DFT results

SrCd2As2 (space group P-3m1, #164) / r²SCAN+rVV10 / average electron effective mass: 0.09 m_e